compound & symmetry & theory & result \\
\hline
Y2PdSn4 & Amm2 & r2SCAN meta-GGA & energy above the convex hull 54 meV atom⁻¹; cohesion energy 4.27 eV atom⁻¹; total density of states (TDOS) at E$_{F}$ 0.30 per eV per atom; band-structure Sommerfeld coefficient γ$_{band}$ 5.04 mJ/(mol K²); density 7.20 g/cm³; ΔE$_{f}$ with SOC -0.648 eV atom⁻¹ \\
K$_{8}$CaSe$_{6}$ & I$\bar{4}$2m & r2SCAN+rVV10 & energy above the convex hull 26 meV atom⁻¹; cohesion energy 3.09 eV atom⁻¹; total density of states (TDOS) at E$_{F}$ 0.28 per eV per atom; band-structure Sommerfeld coefficient γ$_{band}$ 9.9 mJ/(mol K²); density 3.07 g/cm³ \\
LiV$_{2}$Se$_{4}$ & C2/m & r2SCAN meta-GGA & energy above the convex hull 28 meV atom⁻¹; cohesion energy 4.02 eV atom⁻¹; total density of states (TDOS) at E$_{F}$ 0.41 per eV per atom; band-structure Sommerfeld coefficient γ$_{band}$ 6.79 mJ/(mol K²); density 4.97 g/cm³ \\
Ba$_{3}$SrCa$_{5}$ & P6$_{3}$/mcm & r2SCAN meta-GGA & energy above the convex hull 48 meV atom⁻¹; cohesion energy 2.00 eV atom⁻¹; total density of states (TDOS) at E$_{F}$ 0.80 per eV per atom; band-structure Sommerfeld coefficient γ$_{band}$ 17.10 mJ/(mol K²); density 2.51 g/cm³ \\
MgPd6Pt & P4/mmm & r2SCAN meta-GGA & energy above the convex hull 41 meV atom⁻¹; cohesion energy 4.25 eV atom⁻¹; total density of states (TDOS) at E$_{F}$ 1.29 per eV per atom; band-structure Sommerfeld coefficient γ$_{band}$ 24.32 mJ/(mol K²); density 11.81 g/cm³; ΔE$_{f}$ with SOC -0.252 eV atom⁻¹ \\
NiPd$_{4}$Zn$_{3}$ & P4/mmm & r2SCAN meta-GGA & energy above the convex hull 37 meV atom⁻¹; cohesion energy 3.63 eV atom⁻¹; total density of states (TDOS) at E$_{F}$ 0.49 per eV per atom; band-structure Sommerfeld coefficient γ$_{band}$ 9.20 mJ/(mol K²); density 10.37 g/cm³ \\
Sr$_{2}$AgGe$_{2}$ & C2/m & r2SCAN meta-GGA & energy above the convex hull 12 meV atom⁻¹; cohesion energy 3.43 eV atom⁻¹; total density of states (TDOS) at E$_{F}$ 0.41 per eV per atom; band-structure Sommerfeld coefficient γ$_{band}$ 4.80 mJ/(mol K²); density 5.32 g/cm³ \\
ZrMoB$_{2}$ & Amm2 & r2SCAN meta-GGA & energy above the convex hull 80 meV atom⁻¹; cohesion energy 6.64 eV atom⁻¹; total density of states (TDOS) at E$_{F}$ 0.15 per eV per atom; band-structure Sommerfeld coefficient γ$_{band}$ 1.40 mJ/(mol K²); density 7.40 g/cm³ \\
Ca3YIn4 & P4/mmm & r2SCAN meta-GGA & energy above the convex hull 6 meV atom⁻¹; cohesion energy 3.08 eV atom⁻¹; total density of states (TDOS) at E$_{F}$ 0.46 per eV per atom; band-structure Sommerfeld coefficient γ$_{band}$ 8.72 mJ/(mol K²); density 4.99 g/cm³ \\
Pd$_{2}$CuIn$_{3}$ & P4/mmm & r2SCAN meta-GGA & energy above the convex hull 110 meV atom⁻¹; cohesion energy 3.57 eV atom⁻¹; total density of states (TDOS) at E$_{F}$ 0.31 per eV per atom; band-structure Sommerfeld coefficient γ$_{band}$ 4.38 mJ/(mol K²); density 9.98 g/cm³ \\
MgNiSi & I4/mmm & r2SCAN meta-GGA & energy above the convex hull 48 meV atom⁻¹; cohesion energy 4.06 eV atom⁻¹; total density of states (TDOS) at E$_{F}$ 0.50 per eV per atom; band-structure Sommerfeld coefficient γ$_{band}$ 3.54 mJ/(mol K²); density 4.11 g/cm³ \\
SrRh$_{2}$Ga$_{2}$ & P4/nmm & r2SCAN meta-GGA & energy above the convex hull 39 meV atom⁻¹; cohesion energy 4.40 eV atom⁻¹; total density of states (TDOS) at E$_{F}$ 0.38 per eV per atom; band-structure Sommerfeld coefficient γ$_{band}$ 4.45 mJ/(mol K²); density 7.57 g/cm³ \\
RbNa$_{2}$Pa$_{2}$O$_{7}$ & I4/mmm & r2SCAN meta-GGA & energy above the convex hull 94 meV atom⁻¹; cohesion energy 5.87 eV atom⁻¹; total density of states (TDOS) at E$_{F}$ 0.45 per eV per atom; band-structure Sommerfeld coefficient γ$_{band}$ 12.6 mJ/(mol K²); density 6.14 g/cm³; ΔE$_{f}$ with SOC -2.955 eV atom⁻¹ \\
Y$_{2}$RhPt$_{3}$In$_{2}$ & P3m1 & r2SCAN meta-GGA & energy above the convex hull 28 meV atom⁻¹; cohesion energy 5.42 eV atom⁻¹; total density of states (TDOS) at E$_{F}$ 0.41 per eV per atom; band-structure Sommerfeld coefficient γ$_{band}$ 7.76 mJ/(mol K²); density 11.38 g/cm³; ΔE$_{f}$ with SOC -0.959 eV atom⁻¹ \\
BaMg$_{2}$AgGa & I4mm & r2SCAN meta-GGA & energy above the convex hull 28 meV atom⁻¹; cohesion energy 2.51 eV atom⁻¹; total density of states (TDOS) at E$_{F}$ 0.69 per eV per atom; band-structure Sommerfeld coefficient γ$_{band}$ 8.15 mJ/(mol K²); density 4.60 g/cm³ \\
K$_{3}$Cd$_{16}$ & P4/nnc & r2SCAN meta-GGA & energy above the convex hull 0.0 meV atom⁻¹; cohesion energy 1.16 eV atom⁻¹; total density of states (TDOS) at E$_{F}$ 0.36 per eV per atom; band-structure Sommerfeld coefficient γ$_{band}$ 16.0 mJ/(mol K²); density 6.55 g/cm³ \\
Hf$_{6}$CuAs$_{2}$ & P$\bar{6}$2m & r2SCAN meta-GGA & energy above the convex hull 16 meV atom⁻¹; cohesion energy 5.96 eV atom⁻¹; total density of states (TDOS) at E$_{F}$ 0.67 per eV per atom; band-structure Sommerfeld coefficient γ$_{band}$ 14.13 mJ/(mol K²); density 12.51 g/cm³; ΔE$_{f}$ with SOC -0.648 eV atom⁻¹ \\
Al2Au2Ce & P4/nmm & r2SCAN meta-GGA & energy above the convex hull 0.0 meV atom⁻¹; cohesion energy 4.39 eV atom⁻¹; total density of states (TDOS) at E$_{F}$ 0.55 per eV per atom; band-structure Sommerfeld coefficient γ$_{band}$ 6.45 mJ/(mol K²); density 9.57 g/cm³; ΔE$_{f}$ with SOC -0.822 eV atom⁻¹ \\
CrThN2 & P4/mmm & r2SCAN meta-GGA & energy above the convex hull 51 meV atom⁻¹; cohesion energy 6.12 eV atom⁻¹; total density of states (TDOS) at E$_{F}$ 0.55 per eV per atom; band-structure Sommerfeld coefficient γ$_{band}$ 5.16 mJ/(mol K²); density 9.84 g/cm³; ΔE$_{f}$ with SOC -1.369 eV atom⁻¹ \\
Mg$_{6}$RhAu$_{3}$ & P2$_{1}$/m & r2SCAN meta-GGA & energy above the convex hull 37 meV atom⁻¹; cohesion energy 3.10 eV atom⁻¹; total density of states (TDOS) at E$_{F}$ 0.28 per eV per atom; band-structure Sommerfeld coefficient γ$_{band}$ 6.5 mJ/(mol K²); density 7.98 g/cm³; ΔE$_{f}$ with SOC -0.514 eV atom⁻¹ \\
ScMn2Pt3 & C2/m & r2SCAN meta-GGA & energy above the convex hull 41 meV atom⁻¹; cohesion energy 5.50 eV atom⁻¹; total density of states (TDOS) at E$_{F}$ 0.27 per eV per atom; band-structure Sommerfeld coefficient γ$_{band}$ 3.78 mJ/(mol K²); density 12.91 g/cm³; ΔE$_{f}$ with SOC -0.883 eV atom⁻¹ \\
BaCu$_{5}$ZnP$_{2}$ & P4/mmm & r2SCAN meta-GGA & energy above the convex hull 0.0 meV atom⁻¹; cohesion energy 3.74 eV atom⁻¹; total density of states (TDOS) at E$_{F}$ 0.21 per eV per atom; band-structure Sommerfeld coefficient γ$_{band}$ 4.32 mJ/(mol K²); density 6.64 g/cm³ \\
ScPd$_{5}$Zn$_{4}$ & P4/mmm & r2SCAN meta-GGA & energy above the convex hull 34 meV atom⁻¹; cohesion energy 3.69 eV atom⁻¹; total density of states (TDOS) at E$_{F}$ 0.29 per eV per atom; band-structure Sommerfeld coefficient γ$_{band}$ 6.7 mJ/(mol K²); density 9.47 g/cm³ \\
Sr$_{2}$Ir$_{3}$AgGa$_{4}$ & P$\bar{4}$m2 & r2SCAN meta-GGA & energy above the convex hull 58 meV atom⁻¹; cohesion energy 4.46 eV atom⁻¹; total density of states (TDOS) at E$_{F}$ 0.44 per eV per atom; band-structure Sommerfeld coefficient γ$_{band}$ 10.4 mJ/(mol K²); density 9.68 g/cm³; ΔE$_{f}$ with SOC -0.525 eV atom⁻¹ \\